rhombohedral Li2ZnMnF6 (R-3) was studied in DFT (r2SCAN), where its magnetic moment equals 0.00 μB/formula unit.

Within DFT (LDA), tetragonal Fe2PtNi9 (P4/mmm) (remark: another spin order may be lower) is found to have a magnetic moment per formula unit of 11.37 μB.

orthorhombic Co2Ni3As2 (Ibam) was studied in DFT (r2SCAN), where its magnetic moment equals 0.00 μB per formula unit.

Within DFT (r2SCAN), rhombohedral Ni3PbBiS2 (R-3m) is found to have a total magnetic moment of 0.00 μB/formula unit.

Within DFT (r2SCAN), orthorhombic NaRaP (Pnma) is found to have a total magnetic moment of 0.00 μB/formula unit.

orthorhombic Ba2Pt2Ag (Cmce) was studied in DFT (r2SCAN), where its total magnetic moment equals 0.00 μB per formula unit.

Within DFT (r2SCAN), NdNiO2 (P4/mmm) (remark: 4f moments left out) is found to have a total magnetic moment of 0.00 μB/formula unit.

L12 Pt3Fe (Pm-3m) was studied in DFT-PBE (remark: not the ground state), where its net moment equals 4.26 μB/formula unit.